r2SCAN+U run on Li₂Fe₂Mo₃O₁₂ (Pbcn, no. 60) finished: energy above hull (E_hull) = 24 meV atom⁻¹, density = 3.50 g cm⁻³; vs experiment: Li2Fe2Mo3O12 (Pnma): density = 4.19 g/cm³ (single crystal, X-ray density, X-ray diffraction)
r²SCAN run on Ca₃TeO₆ (tricalcium tellurate) (R3̄, no. 148) finished: energy above hull (E_hull) = 30 meV atom⁻¹, crystal binding energy relative to isolated atoms = 5.15 eV/atom, density = 4.30 g cm⁻³, formation energy with SOC = -2.583 eV/atom
r2SCAN+rVV10 run on C35H38O5 (P1) finished: energy above hull (E_hull) = 156 meV atom⁻¹, crystal binding energy relative to isolated atoms = 4.94 eV/atom, density = 1.36 g cm⁻³
r²SCAN run on Li₂CaSnF₈ (I4̄, no. 82) finished: energy above hull (E_hull) = 42 meV atom⁻¹, crystal binding energy relative to isolated atoms = 4.56 eV/atom, density = 4.00 g cm⁻³, formation energy with SOC = -3.260 eV/atom
r2SCAN+rVV10 run on HgAlTeI (P3m1) finished: energy above hull (E_hull) = 82 meV atom⁻¹, crystal binding energy relative to isolated atoms = 2.52 eV/atom, density = 5.65 g cm⁻³, formation energy with SOC = -0.372 eV/atom
r2SCAN+rVV10 run on Cs₂VTe₂S (C2/m, no. 12) finished: energy above hull (E_hull) = 68 meV atom⁻¹, crystal binding energy relative to isolated atoms = 3.54 eV/atom, density = 4.16 g cm⁻³, formation energy with SOC = -1.111 eV/atom
r2SCAN+U run on double perovskite Ba₂NiMoO₆ finished: energy above hull (E_hull) = 0.0 meV atom⁻¹, density = 6.64 g cm⁻³
r2SCAN+rVV10 run on C₁₃H₁₀N₂O₄ (P2₁, no. 4) finished: energy above hull (E_hull) = 331 meV atom⁻¹, crystal binding energy relative to isolated atoms = 5.16 eV/atom, density = 1.56 g cm⁻³
r²SCAN run on cubic perovskite barium lithium fluoride finished: energy above hull (E_hull) = 0.0 meV atom⁻¹, crystal binding energy relative to isolated atoms = 5.05 eV/atom, density = 5.29 g cm⁻³; vs experiment: density = 5.2 g/cm³
r2SCAN+rVV10 run on Cs₂TeI₂Cl₄ (I4/mmm, no. 139) finished: energy above hull (E_hull) = 18 meV atom⁻¹, crystal binding energy relative to isolated atoms = 2.73 eV/atom, density = 4.07 g cm⁻³, formation energy with SOC = -1.369 eV/atom
r2SCAN+U run on MgCo₄O₈ (C2/m, no. 12) finished: energy above hull (E_hull) = 113 meV atom⁻¹, density = 5.10 g cm⁻³
r2SCAN+rVV10 run on KLiHg2Br6 (R-3) finished: energy above hull (E_hull) = 59 meV atom⁻¹, crystal binding energy relative to isolated atoms = 2.31 eV/atom, density = 4.90 g cm⁻³, formation energy with SOC = -1.017 eV/atom
r²SCAN run on LiDySe₂ (R3̄m, no. 166) (remark: 4f levels left out) finished: energy above hull (E_hull) = 0.0 meV atom⁻¹, density = 5.89 g cm⁻³
r2SCAN+U+rVV10 run on MnSO4·4H2O (P21/c) finished: energy above hull (E_hull) = 1 meV atom⁻¹, density = 2.33 g cm⁻³; vs experiment: density = 2.26 g/cm³ (ilesite, from X-ray cell)
r2SCAN+U run on CuSe₂O₅ (copper(II) diselenite) (P2₁/c, no. 14) finished: energy above hull (E_hull) = 0.0 meV atom⁻¹, density = 4.48 g cm⁻³
r²SCAN run on Sc₃O₃N (P2₁/m, no. 11) finished: energy above hull (E_hull) = 89 meV atom⁻¹, crystal binding energy relative to isolated atoms = 6.92 eV/atom, density = 4.07 g cm⁻³
r²SCAN run on Y₂O₂(O₂) (C2/m, no. 12) finished: energy above hull (E_hull) = 1 meV atom⁻¹, crystal binding energy relative to isolated atoms = 6.50 eV/atom, density = 5.20 g cm⁻³
r2SCAN+rVV10 run on C₁₆H₁₆N₂O₄Zn (P2/c, no. 13) finished: energy above hull (E_hull) = 174 meV atom⁻¹, crystal binding energy relative to isolated atoms = 4.97 eV/atom, density = 1.53 g cm⁻³
r2SCAN+rVV10 run on C24H46Cl2P2Pd (P-1) finished: energy above hull (E_hull) = 54 meV atom⁻¹, crystal binding energy relative to isolated atoms = 4.29 eV/atom, density = 1.54 g cm⁻³
r²SCAN run on SrYGa (Pnma) finished: energy above hull (E_hull) = 72 meV atom⁻¹, crystal binding energy relative to isolated atoms = 3.36 eV/atom, density = 4.45 g cm⁻³
r²SCAN run on perovskite SmRhO₃ (remark: 4f levels left out) finished: energy above hull (E_hull) = 0.0 meV atom⁻¹, density = 8.44 g cm⁻³
r2SCAN+U+rVV10 run on Mn(H2SO4)2(HSO4)2 (P21/c) finished: energy above hull (E_hull) = 0.0 meV atom⁻¹, density = 2.53 g cm⁻³
r²SCAN run on Ca₂MgSe₃ (Immm, no. 71) finished: energy above hull (E_hull) = 35 meV atom⁻¹, crystal binding energy relative to isolated atoms = 4.25 eV/atom, density = 3.89 g cm⁻³
r2SCAN+rVV10 run on K3ZrSe3 (C2/m) finished: energy above hull (E_hull) = 48 meV atom⁻¹, crystal binding energy relative to isolated atoms = 3.83 eV/atom, density = 3.15 g cm⁻³